| Compound | Symmetry | Case | Theory | Remark | Result |
|---|---|---|---|---|---|
| Ti3C2As | P63/mmc | - | GGA-PBEsol | - | magnetization M 0.00 μB per atom |
| Ga2InAuLa | Imm2 | - | GGA-PBEsol | - | average DOS within approximately ±0.2 eV of the Fermi level 0.282 states/eV per atom |
| Mg2CdZnS4 | P-42m | - | GGA-PBEsol | - | m_e* 0.20 m_e |
| RhCo2Y2Si | C2/m | - | r2SCAN meta-GGA | - | bulk elastic modulus 143 GPa |
| Li5Ni2Fe5O12 | C2 | - | r2SCAN+U | - | bulk elastic modulus 153 GPa |
| GaNbTa2 | P4/mmm | - | r2SCAN meta-GGA | metallic, and in good metals electrons carry most of the heat | Pugh ratio (K/G) 2.27; longitudinal wave velocity 4.84 km s⁻¹; transverse wave speed c_T 2.55 km s⁻¹; average sound speed v_avg 2.85 km s⁻¹; θ_D 329 K; κ_ph,min 0.83 W m⁻¹ K⁻¹ |
| C15 Ir2Sr | - | - | r2SCAN meta-GGA | - | iridium site moment 0.26 μB |
| PdLaCa2 | Pnma | - | r2SCAN meta-GGA | - | absolute value of the nuclear quadrupole coupling constant of lanthanum 17.4 MHz; La NQR frequency ν_NQR (highest line) 3.66 MHz; EFG V_zz (Pd) -10.1 ×10²¹ V/m²; EFG asymmetry parameter η at the Pd site 0.68; absolute value of the nuclear quadrupole coupling constant of palladium 161 MHz; Pd NQR frequency ν_NQR (highest line) 44.8 MHz |
| Ga3Sc4N7 | R-3m | - | HSE06 hybrid DFT | doubtful: it includes the strain energy of another functional's geometry | heat of formation -1.20 eV atom⁻¹ |
| Ba3Bi2(PO4)4 | C2/c | (20-1) surface, ending in BiO over 3 O | r2SCAN meta-GGA | - | surface energy σ 0.59 J/m² |
| Cs2PtCl6(111) (Fm-3m) covered by YbSi2(11-20) (P6/mmm) | - | - | r2SCAN+rVV10 | this method failed a lab check: work of separation | interface separation energy 0.480 J/m² |
| In5IBr4 | C2/m | - | r2SCAN+rVV10 | - | In–Br nearest-neighbor distance 2.98 angstrom; In–I nearest-neighbor distance 3.32 angstrom |